First-principles data

compound & symmetry & system & theory & result & expt. \\
\hline
(H$_3$O)UO$_2$(HSeO$_3$)(SeO$_4$) & P2$_1$/c, #14 & - & r2SCAN+rVV10 shifted to the HSE06 gap & onset of direct absorption at 1 per μm 4.52 eV; theoretical onset above band gap 0.05 eV; onset of direct absorption at 10 per μm 4.77 eV; direct absorption at 589 nm 0.00 per μm; efficiency of an ideal solar cell 0.5 μm thick by direct absorption 0.0 % & - \\
chalcopyrite copper gallium ditelluride & I-42d, #122 & - & r2SCAN+rVV10 & formation energy -0.32 eV per atom & formation enthalpy = -168.2 kJ/mol \\
Ti$_3$PdC & C2/m, #12 & - & r2SCAN meta-GGA & mean Bader charge (Ti) 1.30 e; mean Bader charge (Pd) -1.65 e; mean Bader charge (C) -2.26 e & - \\
LaPt$_2$ contact on ZnO(10-10) & - & - & r2SCAN meta-GGA & interface energy -1.08 J/m² & - \\
α-PdSn$_2$ & - & - & r2SCAN meta-GGA & elastic constant (C11) 151 GPa; elastic constant (C12) 73.9 GPa; elastic constant (C13) 59.7 GPa; elastic constant (C33) 143 GPa; elastic constant (C44) 21.4 GPa; elastic constant (C66) 32.7 GPa & - \\
PbMgSi$_2$O$_6$ & C2/c, #15 & - & r2SCAN meta-GGA & field gradient Vzz (Si) -4.17 ×10²¹ V/m²; field gradient's asymmetry (Si) 0.32 & - \\
CsBi2Br7 & P-1 & electrons & r2SCAN + SOC & highest power factor over relaxation time (300 K) 7.4 ×10¹⁰ W/(m K² s); highest power factor over relaxation time (600 K) 6.7 ×10¹⁰ W/(m K² s); highest power factor over relaxation time (900 K) 6.0 ×10¹⁰ W/(m K² s) & - \\
SrCu$_4$SbP$_2$ & P4/mmm, #123 & - & r2SCAN meta-GGA & wavelength (dip in reflectance) 420 nm; reflectance (dip in reflectance) 31 % & - \\
C6H17NO2P2 & P-1 & - & r2SCAN+rVV10 & bulk modulus 14 GPa & - \\
fergusonite yttrium orthoniobate & C2/c, #15 & - & r2SCAN meta-GGA & highest polar longitudinal frequency 844 cm-1 & - \\
FeMo3S4 & P-1 & - & r2SCAN and PBEsol+U & strongest infrared line 403 cm-1; strongest infrared line's intensity 297 km/mol; total infrared intensity 1988 km/mol; highest polar longitudinal frequency 408 cm-1 & - \\
cubic BaOsO$_3$ & - & pressurized to 16 GPa & r2SCAN meta-GGA & volume 12.1 Å³ per atom & - \\